Simulation summary

formula & symmetry & method & result \\
\hline
BaFe2Nb4O14 & P-1, no. 2 & r2SCAN+U & largest magnetic moment from the spin density integrated over an atomic sphere 4.01 μ_B \\
Mn2Pd5Pt2 & P-1, no. 2 & DFT (r2SCAN) & largest magnetic moment from the spin density integrated over an atomic sphere 4.08 μ_B \\
Nb2Co2In & Cmmm, no. 65 & DFT (r2SCAN) & largest magnetic moment from the spin density integrated over an atomic sphere 1.09 μ_B \\
Mo2Mn3Si & P63/mmc, no. 194 & DFT (r2SCAN) & largest magnetic moment from the spin density integrated over an atomic sphere 2.45 μ_B; total energy of the lowest non-AM ordering minus that of the lowest AM ordering -49 meV per magnetic atom \\
K4NaNp3O12 & I4/mmm, no. 139 & r2SCAN+U & largest magnetic moment from the spin density integrated over an atomic sphere 0.91 μ_B; mean spin splitting ⟨ΔE_s⟩ of the filled bands (topmost 1 eV) 0.025 eV; mean spin splitting ⟨ΔE_s⟩ of the empty bands (lowest 1 eV) 0.014 eV; total energy of the lowest non-AM ordering minus that of the lowest AM ordering 0.1 meV per magnetic atom \\
CeFeCl6 & C2/m & r2SCAN+U+rVV10 & largest magnetic moment from the spin density integrated over an atomic sphere 3.64 μ_B \\
Ti2Cr2AlC3 & P63/mmc & DFT (r2SCAN) & largest magnetic moment from the spin density integrated over an atomic sphere 1.75 μ_B; total energy of the lowest non-AM ordering minus that of the lowest AM ordering -65 meV per magnetic atom \\
Cs3LiNp3S8 & R-3m, no. 166 & r2SCAN+rVV10 & largest magnetic moment from the spin density integrated over an atomic sphere 2.93 μ_B \\
V5Sn & Cmmm, no. 65 & DFT (r2SCAN) & largest magnetic moment from the spin density integrated over an atomic sphere 1.00 μ_B \\
LaY2Co2 & C2/c, no. 15 & DFT (r2SCAN) & largest magnetic moment from the spin density integrated over an atomic sphere 1.13 μ_B; mean spin splitting ⟨ΔE_s⟩ of the filled bands (topmost 1 eV) 0.083 eV; mean spin splitting ⟨ΔE_s⟩ of the empty bands (lowest 1 eV) 0.078 eV; highest degree of spin polarisation of an electric current 36 %; total energy of the lowest non-AM ordering minus that of the lowest AM ordering 1.4 meV per magnetic atom \\
Mn6SiB2 & Immm & DFT (r2SCAN) & largest magnetic moment from the spin density integrated over an atomic sphere 2.95 μ_B; total energy of the lowest non-AM ordering minus that of the lowest AM ordering -62 meV per magnetic atom \\
NaHg2F6 & C2/m, no. 12 & r2SCAN+rVV10 & largest magnetic moment from the spin density integrated over an atomic sphere 0.11 μ_B \\
Y5In & P4/mmm, no. 123 & DFT (r2SCAN) & largest magnetic moment from the spin density integrated over an atomic sphere 0.34 μ_B \\
MnCrO3 & P-1, no. 2 & r2SCAN+U & largest magnetic moment from the spin density integrated over an atomic sphere 3.31 μ_B \\
Ca2LaCu2GaO7 & Ima2, no. 46 & r2SCAN+U & largest magnetic moment from the spin density integrated over an atomic sphere 0.60 μ_B; mean spin splitting ⟨ΔE_s⟩ of the filled bands (topmost 1 eV) 0.011 eV; mean spin splitting ⟨ΔE_s⟩ of the empty bands (lowest 1 eV) 0.011 eV; total energy of the lowest non-AM ordering minus that of the lowest AM ordering 0.0 meV per magnetic atom \\
CsMnSe2 & C2/c & r2SCAN+rVV10 & largest magnetic moment from the spin density integrated over an atomic sphere 3.49 μ_B \\